Calculated properties

Heusler MnRh2Si was studied in r²SCAN, where its cell volume equals 211.0 Å³ and its number of atoms in the cell equals 16. CeOF2 in P4/mmm was studied in r²SCAN, where its conventional cell volume (Z = 1) equals 86.52 Å³. Within HSE, tetragonal AlCHfSc2 in #123 is found to have a volume of the conventional unit cell (Z = 1) of 89.29 Å³. trigonal IrRh2 in #164 was studied in GGA-PBE, where its cell volume equals 42.71 Å³ and its number of formula units Z equals 1. Within r2SCAN+rVV10, orthorhombic aluminum arsenate (AlAsO4) in #65 is found to have a cell volume V of 106.7 Å³, a number of formula units Z of 2 and a volume per atom of 8.890 Å³. KNbSiO5 in Cm was studied in r²SCAN, where its unit-cell volume equals 910.1 Å³ and its number of formula units Z equals 8. triclinic NiPd4Pt in #1 was studied in r²SCAN, where its unit cell volume (Z = 1) equals 87.31 Å³. Within GGA-PBEsol, tetragonal GeIr2Ni2Si in #99 is found to have a cell volume V of 75.59 Å³, a number of formula units Z of 1 and a volume per atom of 12.60 Å³. cubic Cr3Ge in #225 was studied in LDA (remark: doubtful), where its volume of the unit cell equals 182.3 Å³ and its number of formula units Z equals 4. monoclinic S2Se2SnTi in #10 was studied in optB88-vdW, where its volume of the conventional unit cell (Z = 1) equals 139.7 Å³ and its volume per atom equals 23.29 Å³. orthorhombic magnesium molybdate (MgMoO4) in #38 was studied in HSE, where its unit-cell volume equals 661.4 Å³ and its number of formula units Z equals 4. Within GGA-PBE, Pb3HfF10 in Pmmm is found to have a volume of the conventional unit cell of 203.0 Å³ and a number of formula units Z of 1. Within PET-OMat-S (machine-learned potential), tetragonal lanthanum oxychloride (LaOCl) in #129 is found to have a volume of the unit cell (Z = 2) of 119.1 Å³ and a volume per atom of 19.85 Å³. Within GGA-PBE, orthorhombic Al2As5In6PSb2 in #44 is found to have a unit cell volume of 930.2 Å³ and a number of formula units Z of 2. Within r2SCAN+SOC, orthorhombic C3HfNb2 in #71 is found to have a unit cell volume (Z = 2) of 139.3 Å³ and a volume per atom of 11.61 Å³. tetragonal AsIn3Sb2 in #119 was studied in PET-MAD-S 1.6 (machine-learned potential), where its unit cell volume (12 atoms) equals 391.9 Å³. Within r²SCAN, orthorhombic InN3W in #67 is found to have a volume of the conventional unit cell of 391.2 Å³, a number of formula units Z of 4 and a volume per atom of 19.56 Å³. CdCl2 in R-3m was studied in MS2, where its unit-cell volume (hexagonal axes) equals 240.6 Å³ and its number of atoms in the cell equals 9. trigonal Ba6HI2N3 in #164 was studied in r2SCAN+rVV10, where its unit cell volume (12 atoms) equals 343.6 Å³. Within MACE-MPA-0 (machine-learned potential), Au4TeSe5 in I4/m is found to have a volume of the unit cell (20 atoms) of 441.6 Å³ and a volume per atom of 22.08 Å³. Within r²SCAN, HgBe4Se2Te3 in R3m is found to have a unit cell volume (hexagonal axes) of 680.8 Å³, a number of formula units Z of 3 and a volume per atom of 22.69 Å³. BiInS2 in P2 was studied in r2SCAN+rVV10, where its cell volume (8 atoms) equals 200.1 Å³. Within r²SCAN, filled skutterudite LaOs4P12 is found to have a conventional cell volume (34 atoms) of 533.8 Å³ and a volume per atom of 15.70 Å³. greenockite (cadmium sulphide) was studied in GGA-PBEsol, where its volume of the unit cell equals 98.82 Å³, its number of atoms in the cell equals 4 and its volume per atom equals 24.71 Å³. Within r²SCAN, YAlN2 in I-42d is found to have a unit cell volume of 204.0 Å³ and a number of formula units Z of 4. orthorhombic PtRhZr4 in #65 was studied in r²SCAN, where its unit cell volume equals 235.3 Å³, its number of atoms in the cell equals 12 and its volume per atom equals 19.61 Å³. tetragonal Al2Ru3Ta in #123 was studied in GGA-PBEsol, where its unit cell volume (Z = 1) equals 84.17 Å³. hexagonal AgIn3PdPtY3 in #174 was studied in r²SCAN, where its unit cell volume (9 atoms) equals 199.0 Å³ and its volume per atom equals 22.11 Å³. LiLa2FeO6 in R-3 was studied in GGA-PBEsol, where its volume of the conventional unit cell (hexagonal axes, 30 atoms) equals 329.4 Å³. Within SCAN+rVV10, KNiCl3 in Pm-3m (remark: not the ground state; doubtful) is found to have a conventional cell volume (Z = 1) of 103.2 Å³ and a volume per atom of 20.65 Å³. Within r²SCAN, LiY3Al2 in P-3m1 is found to have a unit cell volume (Z = 2) of 288.6 Å³. Hf2CoCu in P4/mmm was studied in PET-OMat-S (machine-learned potential), where its conventional cell volume equals 65.11 Å³ and its number of atoms in the cell equals 4.